PBEsol gives ordered Ge0.25Sn0.75 (space group I-42d) a lowest optical-branch frequency at the BZ center (negative for an imaginary mode) of 40.05 cm^-1.
HSE06 predicts that TlYCl6 (space group R-3) has a theoretical smallest direct gap of 3.36 eV, a theoretical SOC-corrected band gap of 3.25 eV and a theoretical lowest direct bandgap including spin-orbit interaction of 3.37 eV.
r²SCAN gives Sc5ZrCu4 (space group P4/mmm) a G-modulus of 43.8 GPa, a modulus of elasticity of 112 GPa, a Poisson's ratio (μ) of 0.28, a volumetric mass density of 5.17 g/cm^3, a bulk modulus under hydrostatic loading of 86.6 GPa and a universal elastic anisotropy index of 0.07.
r²SCAN predicts that La4MgGa (space group Pm) has a total magnetic moment per atom of 0.11 Bohr magnetons per atom.